Within r2SCAN, monoclinic Ag₄Br₃F₂ (C2/c) is found to have a unit cell volume of 811.4 Å³ and a number of formula units Z of 4.
Within r²SCAN+D3(BJ)+SOC, orthorhombic Zr₂ZnN (Cmcm) is found to have a cell volume V of 246.0 Å³, a number of formula units Z of 4 and a volume per atom of 15.37 Å³.
hexagonal Sr₂H₃NSe₆ (P6̄2m) was studied in r2SCAN, where its volume of the unit cell equals 264.0 Å³ and its number of formula units Z equals 1.
orthorhombic RhPt₃ (Fmmm) was studied in PBEsol, where its conventional cell volume equals 234.3 Å³ and its number of formula units Z equals 4.
HfZrTiS6 (Cm) was studied in rVV10, where its unit-cell volume equals 393.4 Å³ and its number of atoms in the cell equals 18.
FeSi (R-3m) was studied in PBEsol, where its unit cell volume (hexagonal axes, Z = 3) equals 61.27 Å³.
Zr5Ni2 (C2/c) was studied in PBEsol, where its conventional cell volume equals 535.6 Å³ and its number of formula units Z equals 4.
Cu4AsTe3 (Pmm2) was studied in r2SCAN, where its unit cell volume (8 atoms) equals 178.0 Å³.
tetragonal Al₄PSbAs₂ (I4̄) was studied in GFN1-xTB (tight binding), where its unit cell volume (16 atoms) equals 357.3 Å³.
Ga2AlN3 (C222) was studied in r2SCAN, where its volume of the unit cell (24 atoms) equals 266.0 Å³.
1T-PdSe₂ was studied in HSE06+D3(BJ), where its cell volume (Z = 1) equals 55.68 Å³.
Within TM, Zr6CSb (R-3) is found to have a volume of the conventional unit cell (hexagonal axes, 24 atoms) of 493.6 Å³.
cubic Pa₃Al (Pm3̄m) was studied in r2SCAN, where its volume of the unit cell equals 92.24 Å³ and its number of formula units Z equals 1.
tetragonal Mg₂TiGa (P4/mmm) was studied in HSE06, where its unit cell volume equals 71.19 Å³ and its number of formula units Z equals 1.
Within r2SCAN, tetragonal YPd₂P₂ (P4/nmm) is found to have a unit cell volume of 170.1 Å³, a number of atoms in the cell of 10 and a volume per atom of 17.01 Å³.
Within r2SCAN, rhombohedral ZnAl₁₀O₁₆ (R3m) is found to have a unit-cell volume (hexagonal axes) of 750.1 Å³ and a number of atoms in the cell of 81.